NiAs-type TiS
functional: phonons alone in r2SCAN, at 300 K
electron mean free path λ at 300 K (r2SCAN): 3.6 nm

Ca-Ni-In compound CaNiIn4 in Cmcm, No. 63
functional: phonons alone in r2SCAN, at 300 K
electron mean free path λ at 300 K (r2SCAN): 12.0 nm

La-Bi compound LaBi3 in Pm-3m, No. 221
functional: phonons alone in r2SCAN, at 300 K
electron mean free path λ at 300 K (r2SCAN): 3.8 nm

titanium vanadium boride (TiVB2) in Amm2, No. 38
functional: phonons alone in r2SCAN, at 300 K
electron mean free path λ at 300 K (r2SCAN): 7.8 nm